r²SCAN+rVV10 run on C12H12CoN10O2 (Aea2) finished: number of electrons in occupied 3d states per Co atom = 7.2, mean energy of the filled cobalt 3d states measured from the valence band edge = -1.75 eV, number of electrons in occupied 2p states per C atom = 2.5, mean energy of the filled carbon 2p states measured from the valence band edge = -5.57 eV, number of electrons in occupied 2p states per O atom = 5.1, mean energy of the filled oxygen 2p states measured from the valence band edge = -5.72 eV
r2SCAN meta-GGA run on InNi4Tm (F-43m) finished: number of electrons in occupied 5p states per In atom = 2.3, In 5p-band center vs. E_F (occupied states) = -3.74 eV
r²SCAN+rVV10 run on Td-WTe2 finished: number of electrons in occupied 5d states per W atom = 5.1, W 5d-band center vs. E_F (occupied states) = -2.77 eV, number of electrons in occupied 5s states per Te atom = 1.8, Te 5s-band center vs. E_F (occupied states) = -11.51 eV, number of electrons in occupied 5p states per Te atom = 4.1, Te 5p-band center vs. E_F (occupied states) = -3.29 eV
r2SCAN meta-GGA run on Mo2EuNaO8 (I-4) finished: number of electrons in occupied 2p states per O atom = 4.8, mean energy of the filled oxygen 2p states measured from the valence band edge = -2.14 eV
r2SCAN meta-GGA run on In8Bi (I4/mmm) finished: number of electrons in occupied 6p states per Bi atom = 3.0, Bi 6p-band center vs. E_F (occupied states) = -2.85 eV
r2SCAN meta-GGA run on ordered Ta0.5Nb0.5W (P4/mmm) finished: number of electrons in occupied 5d states per Ta atom = 4.0, Ta 5d-band center vs. E_F (occupied states) = -2.14 eV, number of electrons in occupied 4d states per Nb atom = 4.3, Nb 4d-band center vs. E_F (occupied states) = -2.07 eV, number of electrons in occupied 5d states per W atom = 5.0, W 5d-band center vs. E_F (occupied states) = -1.99 eV
r²SCAN+rVV10 run on C8H18N3S3V (P2_1) finished: number of electrons in occupied 2p states per C atom = 2.9, mean energy of the filled carbon 2p states measured from the valence band edge = -5.99 eV, number of electrons in occupied 3p states per S atom = 4.4, mean energy of the filled sulfur 3p states measured from the valence band edge = -2.24 eV
r2SCAN meta-GGA run on CrMn2Rh (P4/mmm) finished: number of electrons in occupied 3d states per Cr atom = 5.0, Cr 3d-band center vs. E_F (occupied states) = -2.66 eV, number of electrons in occupied 3d states per Mn atom = 5.5, Mn 3d-band center vs. E_F (occupied states) = -3.10 eV, number of electrons in occupied 4d states per Rh atom = 8.5, Rh 4d-band center vs. E_F (occupied states) = -2.85 eV
r2SCAN meta-GGA run on AlPbTlF6 (Imma) finished: number of electrons in occupied 6p states per Pb atom = 0.7, mean energy of the filled lead 6p states measured from the valence band edge = -3.59 eV, number of electrons in occupied 3p states per Al atom = 0.5, mean energy of the filled aluminum 3p states measured from the valence band edge = -4.85 eV, number of electrons in occupied 2p states per F atom = 5.7, mean energy of the filled fluorine 2p states measured from the valence band edge = -3.17 eV
r²SCAN+U run on NiAc2O4 (I4/mmm) finished: number of electrons in occupied 3d states per Ni atom = 8.2, mean energy of the filled nickel 3d states measured from the valence band edge = -2.81 eV, number of electrons in occupied 6d states per Ac atom = 1.1, mean energy of the filled actinium 6d states measured from the valence band edge = -3.07 eV, number of electrons in occupied 5f states per Ac atom = 0.4, mean energy of the filled actinium 5f states measured from the valence band edge = -2.62 eV
r²SCAN+U run on Sr6Mn2RuO12 (C2/m) finished: number of electrons in occupied 3d states per Mn atom = 4.9, Mn 3d-band center vs. E_F (occupied states) = -4.57 eV, number of electrons in occupied 4d states per Ru atom = 5.6, Ru 4d-band center vs. E_F (occupied states) = -5.27 eV, number of electrons in occupied 2p states per O atom = 5.2, O 2p-band center vs. E_F (occupied states) = -3.35 eV
r2SCAN meta-GGA run on Ca2Rh3CuSb4 (P-4m2) finished: number of electrons in occupied 5p states per Sb atom = 3.7, Sb 5p-band center vs. E_F (occupied states) = -3.69 eV
r2SCAN meta-GGA run on AlCuMn (P4/nmm) finished: number of electrons in occupied 3d states per Mn atom = 5.7, Mn 3d-band center vs. E_F (occupied states) = -2.90 eV, number of electrons in occupied 3d states per Cu atom = 9.7, Cu 3d-band center vs. E_F (occupied states) = -3.66 eV, number of electrons in occupied 3p states per Al atom = 2.7, Al 3p-band center vs. E_F (occupied states) = -4.01 eV
r2SCAN meta-GGA run on Al2Ni15Ca2 (R-3m) finished: number of electrons in occupied 3d states per Ni atom = 8.9, Ni 3d-band center vs. E_F (occupied states) = -2.01 eV, number of electrons in occupied 3p states per Al atom = 2.5, Al 3p-band center vs. E_F (occupied states) = -4.50 eV
r2SCAN meta-GGA run on Cs2KFeC6N6 (P2_1/c) finished: number of electrons in occupied 5p states per Cs atom = 6.0, mean energy of the filled cesium 5p states measured from the valence band edge = -6.88 eV, number of electrons in occupied 3p states per K atom = 6.0, mean energy of the filled potassium 3p states measured from the valence band edge = -11.38 eV, number of electrons in occupied 3d states per Fe atom = 6.6, mean energy of the filled iron 3d states measured from the valence band edge = -2.16 eV
r2SCAN meta-GGA run on Hf5Mn4Pt (P4/mmm) finished: number of electrons in occupied 5d states per Hf atom = 3.1, Hf 5d-band center vs. E_F (occupied states) = -2.32 eV, number of electrons in occupied 3d states per Mn atom = 5.9, Mn 3d-band center vs. E_F (occupied states) = -1.83 eV, number of electrons in occupied 5d states per Pt atom = 8.9, Pt 5d-band center vs. E_F (occupied states) = -4.45 eV
r2SCAN meta-GGA run on AlPdBa (P2_13) finished: number of electrons in occupied 5p states per Ba atom = 6.0, Ba 5p-band center vs. E_F (occupied states) = -13.89 eV, number of electrons in occupied 4d states per Pd atom = 9.5, Pd 4d-band center vs. E_F (occupied states) = -3.26 eV, number of electrons in occupied 3p states per Al atom = 2.4, Al 3p-band center vs. E_F (occupied states) = -1.84 eV
r2SCAN meta-GGA run on In4LaBa (F-43m) finished: number of electrons in occupied 5p states per Ba atom = 5.9, Ba 5p-band center vs. E_F (occupied states) = -13.92 eV, number of electrons in occupied 5d states per La atom = 2.3, La 5d-band center vs. E_F (occupied states) = -1.69 eV, number of electrons in occupied 4f states per La atom = 0.1, La 4f-band center vs. E_F (occupied states) = -1.05 eV
r2SCAN meta-GGA run on SnZnBaF6 (P3) finished: number of electrons in occupied 5p states per Sn atom = 0.8, mean energy of the filled tin 5p states measured from the valence band edge = -3.58 eV, number of electrons in occupied 2p states per F atom = 5.7, mean energy of the filled fluorine 2p states measured from the valence band edge = -3.53 eV
r2SCAN meta-GGA run on RhNiCa2Sb2 (Ibam) finished: number of electrons in occupied 3d states per Ni atom = 9.0, Ni 3d-band center vs. E_F (occupied states) = -1.86 eV, number of electrons in occupied 4d states per Rh atom = 8.6, Rh 4d-band center vs. E_F (occupied states) = -2.46 eV, number of electrons in occupied 5s states per Sb atom = 1.7, Sb 5s-band center vs. E_F (occupied states) = -9.98 eV
r²SCAN+rVV10 run on La2PtP (R-3m) finished: number of electrons in occupied 5d states per La atom = 2.0, La 5d-band center vs. E_F (occupied states) = -2.89 eV, number of electrons in occupied 4f states per La atom = 0.2, La 4f-band center vs. E_F (occupied states) = -2.46 eV, number of electrons in occupied 5d states per Pt atom = 9.0, Pt 5d-band center vs. E_F (occupied states) = -3.62 eV
r²SCAN+rVV10 run on CaEu2I6 (P-31m) finished: number of electrons in occupied 5d states per Eu atom = 1.3, number of electrons in occupied 4f states per Eu atom = 7.0, mean energy of the filled europium 4f states measured from the valence band edge = -0.08 eV, number of electrons in occupied 5p states per I atom = 5.4, mean energy of the filled iodine 5p states measured from the valence band edge = -3.71 eV
r2SCAN meta-GGA run on scheelite-type ReNaO4 finished: number of electrons in occupied 5d states per Re atom = 3.8, mean energy of the filled rhenium 5d states measured from the valence band edge = -4.22 eV, number of electrons in occupied 2p states per O atom = 4.7, mean energy of the filled oxygen 2p states measured from the valence band edge = -2.00 eV
r2SCAN meta-GGA run on Sn3AgPt12 (P4/mmm) finished: number of electrons in occupied 5d states per Pt atom = 9.0, Pt 5d-band center vs. E_F (occupied states) = -3.23 eV, number of electrons in occupied 4d states per Ag atom = 9.8, Ag 4d-band center vs. E_F (occupied states) = -4.18 eV, number of electrons in occupied 5s states per Sn atom = 1.4, Sn 5s-band center vs. E_F (occupied states) = -8.07 eV
r2SCAN meta-GGA run on ScCu (Pnma) finished: number of electrons in occupied 3d states per Sc atom = 1.9, Sc 3d-band center vs. E_F (occupied states) = -1.75 eV, number of electrons in occupied 3d states per Cu atom = 9.7, Cu 3d-band center vs. E_F (occupied states) = -3.52 eV
r²SCAN+rVV10 run on Te6O11Cl2 (Cmcm) finished: number of electrons in occupied 2p states per O atom = 5.0, mean energy of the filled oxygen 2p states measured from the valence band edge = -3.02 eV
r²SCAN+U+rVV10 run on Mn2CuCs3Cl9 (C2/m) finished: number of electrons in occupied 3p states per Cl atom = 5.7, mean energy of the filled chlorine 3p states measured from the valence band edge = -2.12 eV
r2SCAN meta-GGA run on SrAgGaSn2 (I-4m2) finished: number of electrons in occupied 4d states per Ag atom = 9.8, Ag 4d-band center vs. E_F (occupied states) = -5.26 eV, number of electrons in occupied 4s states per Ga atom = 1.3, Ga 4s-band center vs. E_F (occupied states) = -6.31 eV, number of electrons in occupied 4p states per Ga atom = 2.2, Ga 4p-band center vs. E_F (occupied states) = -3.82 eV
r²SCAN+rVV10 run on La7NBr12 (R-3) finished: number of electrons in occupied 4p states per Br atom = 5.3, Br 4p-band center vs. E_F (occupied states) = -4.78 eV
r2SCAN meta-GGA run on Ga3ZnBa3 (C2/m) finished: number of electrons in occupied 4p states per Ga atom = 2.9, Ga 4p-band center vs. E_F (occupied states) = -1.49 eV
r2SCAN meta-GGA run on ordered YGa1.5Al1.5 (Pmmm) finished: number of electrons in occupied 4d states per Y atom = 2.6, Y 4d-band center vs. E_F (occupied states) = -2.60 eV, number of electrons in occupied 4s states per Ga atom = 1.1, Ga 4s-band center vs. E_F (occupied states) = -6.37 eV, number of electrons in occupied 4p states per Ga atom = 2.0, Ga 4p-band center vs. E_F (occupied states) = -3.19 eV
r2SCAN meta-GGA run on BiZnPd6 (P4/mmm) finished: number of electrons in occupied 6p states per Bi atom = 2.9, Bi 6p-band center vs. E_F (occupied states) = -4.47 eV